Simulation summary

We ran DFT-r2SCAN on Ag3TaS4 (Pmn21) and found that its CBM effective mass is 1.80 m_0.
We ran r2SCAN+U on pyrochlore Y₂Mn₂O₇ and found that its average on-site plus induced spin moment μ_s per Mn is 3 Bohr magnetons.
We ran DFT-PBEsol on Nb₄Pt (R3̄m) and found that its calculated band-gap energy is 0.00 eV.
We ran DFT-r2SCAN on Mg4TaNb3N8 (R-3m) and found that its resistivity × MFP, worst axis is 42.4 ×10⁻¹⁶ Ω m².